Computed values

Task: estimate the PBEsol+D3(BJ) result for the cesium indium bismuth fluoride Cs2InBiF6 in Fm-3m, cubic.
Answer: unit cell volume 870.1 Å³, number of atoms in the cell 40 and volume per atom 21.75 Å³

Q: What does r2SCAN give for SnP in P-3m1?
A: The unit cell volume (Z = 2) is 101.6 Å³ and the volume per atom is 25.39 Å³.

Task: estimate the PET-MAD-S 1.6 (machine-learned potential) result for Sn2Ge5Si in P3m1.
Answer: unit cell volume 204.6 Å³ and number of atoms in the cell 8

Q: What does r2SCAN give for the barium hydride BaH2 in P63/mmc, hexagonal?
A: The unit cell volume is 102.4 Å³ and the number of formula units Z is 2.

Q: What does r2SCAN+U give for NiHf2O5 in P21/c?
A: The unit cell volume (64 atoms) is 752.0 Å³.

Task: estimate the r2SCAN result for Sn6Sb4OTe in Cm, monoclinic.
Answer: unit cell volume (24 atoms) 690.2 Å³

Task: estimate the TM result for the Ta-Ag-Cu compound TaAg2Cu3 in P4mm, tetragonal.
Answer: unit cell volume (6 atoms) 85.25 Å³

Task: estimate the PBE result for In2GaNAs2 in I-4m2, tetragonal.
Answer: unit cell volume (12 atoms) 271.3 Å³

Task: estimate the LDA result for ordered LiNbSe1.5Te0.5 in P3m1, trigonal.
Answer: unit cell volume (8 atoms) 145.3 Å³

Task: estimate the EAM (force field) result for the Pt-Au compound PtAu3 in Pmm2, orthorhombic.
Answer: unit cell volume 66.04 Å³ and number of formula units Z 1

Task: estimate the r2SCAN+SOC result for the Ti-Zr-Ag compound TiZrAg in I4mm, tetragonal.
Answer: unit cell volume 114.8 Å³ and number of formula units Z 2

Task: estimate the r2SCAN result for SrRhPtGe2 in I-4m2.
Answer: unit cell volume 192.9 Å³ and number of formula units Z 2

Q: What does r2SCAN give for antifluorite Mg2C?
A: The unit cell volume (Z = 4) is 158.8 Å³.

Q: What does r2SCAN+D4 give for the potassium gallium tin selenide KGaSnSe4 in I222, orthorhombic?
A: The unit cell volume (14 atoms) is 433.4 Å³.

Q: What does TM give for the lanthanum nickel ruthenium germanide LaNiRuGe2 in I-4m2, tetragonal?
A: The unit cell volume is 176.0 Å³ and the number of formula units Z is 2.

Q: What does r2SCAN give for the cesium sodium barium hydride CsNa2BaH5 in C2, monoclinic?
A: The unit cell volume (Z = 4) is 736.6 Å³.